Simulation summary

CoFe(PO4)F (Cc)
functional: r2SCAN+U
electron effective mass mn* (density of states): 32 mₑ
NC (300 K): 4.5e+21 per cm³
separation between the lowest conduction band and the next one of the same spin: 0.05 eV
hole DOS effective mass: 33 mₑ
hole effective density of states (Nv) at 300 K: 4.8e+21 per cm³
separation of the two highest valence bands in the VBM spin channel: 0.06 eV

SrCu2Se2 (Fddd)
functional: r²SCAN
electron effective mass mn* (density of states): 0.15 mₑ
NC (300 K): 1.5e+18 per cm³
energy difference between the first and second conduction bands: 0.19 eV
hole effective mass: 0.49 mₑ
hole DOS effective mass: 0.45 mₑ
hole effective density of states (Nv) at 300 K: 7.5e+18 per cm³

Na6GaP3 (P-1)
functional: r²SCAN
electron effective mass mn* (density of states): 0.27 mₑ
NC (300 K): 3.5e+18 per cm³
energy difference between the first and second conduction bands: 0.16 eV
hole effective mass: 2.7 mₑ
hole DOS effective mass: 5.9 mₑ
hole effective density of states (Nv) at 300 K: 3.6e+20 per cm³

Na3AcPu2S6 (C2/m)
functional: r²SCAN
electron effective mass mn* (density of states): 18 mₑ
NC (300 K): 1.9e+21 per cm³
separation between the lowest conduction band and the next one of the same spin: 0.00 eV
hole DOS effective mass: 23 mₑ
hole effective density of states (Nv) at 300 K: 2.7e+21 per cm³
separation of the two highest valence bands in the VBM spin channel: 0.00 eV

Rb3Bi2USe6 (C2/m)
functional: r2SCAN+rVV10
electron effective mass mn* (density of states): 1.0 mₑ
NC (300 K): 2.6e+19 per cm³
separation between the lowest conduction band and the next one of the same spin: 0.40 eV
hole DOS effective mass: 16 mₑ
hole effective density of states (Nv) at 300 K: 1.6e+21 per cm³
separation of the two highest valence bands in the VBM spin channel: 0.05 eV

AgGaS2 (Pna21)
functional: r²SCAN
electron effective mass mn* (density of states): 0.19 mₑ
NC (300 K): 2e+18 per cm³
energy difference between the first and second conduction bands: 1.17 eV
hole effective mass: 1.1 mₑ
hole DOS effective mass: 1.4 mₑ
hole effective density of states (Nv) at 300 K: 4.2e+19 per cm³

CaGa2Te4 (I-4)
functional: r2SCAN+rVV10
electron effective mass mn* (density of states): 0.45 mₑ
NC (300 K): 7.6e+18 per cm³
energy difference between the first and second conduction bands: 0.21 eV
hole effective mass: 1.8 mₑ
hole DOS effective mass: 5.8 mₑ
hole effective density of states (Nv) at 300 K: 3.5e+20 per cm³

Al2(SeO3)3 (P63/m)
functional: r²SCAN
electron effective mass mn* (density of states): 4.2 mₑ
NC (300 K): 2.1e+20 per cm³
energy difference between the first and second conduction bands: 0.00 eV
hole effective mass: 10 mₑ
hole DOS effective mass: 21 mₑ
hole effective density of states (Nv) at 300 K: 2.4e+21 per cm³

Ra2TcF8 (C2/m)
functional: r²SCAN
electron effective mass mn* (density of states): 20 mₑ
NC (300 K): 2.3e+21 per cm³
separation between the lowest conduction band and the next one of the same spin: 0.12 eV
energy of the opposite-spin conduction band minimum above the CBM: 1.13 eV
hole effective mass: 34 mₑ
hole DOS effective mass: 19 mₑ

Li2Pb3NpSe6 (C2/m)
functional: r2SCAN+rVV10
electron effective mass mn* (density of states): 7.7 mₑ
NC (300 K): 5.4e+20 per cm³
separation between the lowest conduction band and the next one of the same spin: 0.00 eV
hole effective mass: 0.63 mₑ
hole DOS effective mass: 0.83 mₑ
hole effective density of states (Nv) at 300 K: 1.9e+19 per cm³

KAgSiAs2 (Cmme)
functional: r2SCAN+rVV10
electron effective mass mn* (density of states): 1.3 mₑ
NC (300 K): 3.9e+19 per cm³
energy difference between the first and second conduction bands: 1.11 eV
hole effective mass: 0.27 mₑ
hole DOS effective mass: 0.53 mₑ
hole effective density of states (Nv) at 300 K: 9.6e+18 per cm³

Tl2VHCl6 (P21/c)
functional: r2SCAN+U+rVV10
electron effective mass mn* (density of states): 7.0 mₑ
NC (300 K): 4.6e+20 per cm³
separation between the lowest conduction band and the next one of the same spin: 0.00 eV
energy of the opposite-spin conduction band minimum above the CBM: 1.21 eV
hole effective mass: 3.7 mₑ
hole DOS effective mass: 3.4 mₑ

CsThSe2F (P21/m)
functional: r2SCAN+rVV10
electron effective mass mn* (density of states): 2.6 mₑ
NC (300 K): 1e+20 per cm³
energy difference between the first and second conduction bands: 0.24 eV
hole effective mass: 3.1 mₑ
hole DOS effective mass: 5.2 mₑ
hole effective density of states (Nv) at 300 K: 2.9e+20 per cm³

Cs2KGdF6 (I4/m)
functional: r²SCAN
electron effective mass mn* (density of states): 31 mₑ
NC (300 K): 4.3e+21 per cm³
separation between the lowest conduction band and the next one of the same spin: 0.15 eV
energy of the opposite-spin conduction band minimum above the CBM: 0.22 eV
hole effective mass: 23 mₑ
hole DOS effective mass: 25 mₑ

Ba3SrSn2O6 (P-3m1)
functional: r²SCAN
electron effective mass mn* (density of states): 1.1 mₑ
NC (300 K): 2.8e+19 per cm³
energy difference between the first and second conduction bands: 1.78 eV
hole effective mass: 1.0 mₑ
hole DOS effective mass: 1.0 mₑ
hole effective density of states (Nv) at 300 K: 2.7e+19 per cm³

SrIBr2 (C2/m)
functional: r2SCAN+rVV10
electron effective mass mn* (density of states): 7.3 mₑ
NC (300 K): 4.9e+20 per cm³
energy difference between the first and second conduction bands: 2.62 eV
hole effective mass: 2.6 mₑ
hole DOS effective mass: 6.6 mₑ
hole effective density of states (Nv) at 300 K: 4.2e+20 per cm³